Calculated properties

According to DFT (PBE), hexagonal hafnium manganese silicide (HfMn6Si6) (space group P6/mmm) (remark: other calculations of this phase find no net moment) has a magnetic moment of 10.32 μB/formula unit.
At the SCAN level, trigonal ReTe2 (rhenium ditelluride) (space group P-3m1) (remark: another spin order may be lower) shows a magnetic moment of 1.26 μB/formula unit.
At the r2SCAN+U level, GeV3O9 (space group P-1) (remark: the magnetic order is undecided) shows a magnetic moment of 1.00 μB/formula unit.
According to r2SCAN+U, triclinic gold vanadium oxide (Au5VO4) (space group P-1) has a magnetic moment of 0.00 μB/formula unit.